Simulation summary

TiSe in P-6m2, No. 187 was studied in PBEsol+DMFT, where its electronic heat capacity coefficient γ equals 1.026 mJ/(mol K²).

Y3Co7Ir2 in R-3m, No. 166 was studied in PBEsol+DMFT, where its electronic heat capacity coefficient γ equals 89.74 mJ/(mol K²).

Within PBEsol+DMFT, TiAg2 in P4/nmm, No. 129 is found to have an electronic heat capacity coefficient γ of 4.833 mJ/(mol K²).

Ta6VFe in Cmmm was studied in PBEsol+DMFT, where its electronic heat capacity coefficient γ equals 22.880 mJ/(mol K²).

Nb6ReAl in Pm-3, No. 200 was studied in PBEsol+DMFT, where its electronic heat capacity coefficient γ equals 12.312 mJ/(mol K²).

WCrCo6 in Pmm2, No. 25 was studied in PBEsol+DMFT, where its electronic heat capacity coefficient γ equals 47.944 mJ/(mol K²).

NbAl in P4/mmm, No. 123 was studied in PBEsol+DMFT, where its electronic heat capacity coefficient γ equals 3.184 mJ/(mol K²).

V2FeRu in P4/mmm, No. 123 (1:1 superlattice) was studied in PBEsol+DMFT, where its electronic heat capacity coefficient γ equals 41.40 mJ/(mol K²).

Pd3InSn2 in P4mm was studied in PBEsol+DMFT, where its electronic heat capacity coefficient γ equals 3.636 mJ/(mol K²).

CoNi3Cu2 in P3m1, No. 156 was studied in PBEsol+DMFT, where its electronic heat capacity coefficient γ equals 59.088 mJ/(mol K²).

W2Mo3C5 in P-6m2 was studied in PBEsol+DMFT, where its electronic heat capacity coefficient γ equals 4.71 mJ/(mol K²).

Within PBEsol+DMFT, LuCo in R-3m, No. 166 is found to have an electronic heat capacity coefficient γ of 11.372 mJ/(mol K²).